Calculated properties

Crystal  Symmetry  Method  Theoretical absorber energy bandgap (E_g) in the photodiode [eV]
SnCd4Ge2SiAs8  #1  HSE06, with r2SCAN's spin-orbit correction  0.63